crystal; symmetry; theory; result
Bi2O3; P-3m1, no. 164; DFT (r2SCAN); "unit cell volume 76.60 Å³; number of atoms in the cell 5"
HfMoSi; P3m1; PET-OMAD-S (machine-learned potential); "unit cell volume 52.10 Å³; number of atoms in the cell 3; volume per atom 17.37 Å³"
Cr2O2ClF; Pmm2; r2SCAN+U+rVV10; "unit cell volume 79.80 Å³; number of atoms in the cell 6"
PdNiSi2; Pmc2_1, no. 26; SevenNet-l3i5 (machine-learned potential); "unit cell volume (8 atoms) 108.9 Å³; volume per atom 13.61 Å³"